Computed values

delta-GaSe in P63mc; r2SCAN+D3(BJ); unit cell volume (16 atoms): 391.7 Å³
ZrSiO4 in P63mc; DFT (PBEsol); unit cell volume (12 atoms): 279.4 Å³
YNi4Al in Cmmm; r2SCAN+rVV10; unit cell volume (Z = 2): 164.3 Å³
CsTlHfF6 in P312; vdW-DF3-opt2; cell volume (9 atoms): 204.5 Å³; volume per atom: 22.72 Å³